DFT results

compound & symmetry & system & method & computed band gap E$_g$ [eV] & lab value \\
\hline
tetragonal zinc tin diphosphide & P$\bar{4}$m2 & biaxially strained by +2% in the (001) plane, cell otherwise fixed & r²SCAN & 0.8 & ZnSnP2 (chalcopyrite, I-42d): band gap 1.45 eV (300 K, direct, undoped) \\
monoclinic ordered AgBS$_{0.5}$TeSe$_{0.5}$ & C2 & - & HSE06 & 1.6 & - \\
monoclinic C$_8$H$_4$Cl$_2$N$_2$ & C2/c & at 2 GPa & rVV10 & 2.2 & - \\
orthorhombic Ba$_2$SrO$_3$ & Immm & uniaxial [010] strain of -3% & HSE06 & 3.3 & - \\
tetragonal ScHfTaO$_6$ & P4$_2$nm & uniaxial [100] strain of +4.5% & HSE06 & 4.9 & - \\
orthorhombic Fe$_6$OF$_{11}$ & Amm2 & - & HSE06 & 1.3 & - \\
tetragonal Ga$_2$AlNP$_2$ & I$\bar{4}$m2 & uniaxial [001] strain of -1.5% & HSE06 & 1.7 & - \\
orthorhombic Ti$_5$In$_3$ & Cmmm & - & r²SCAN & 0.0 & - \\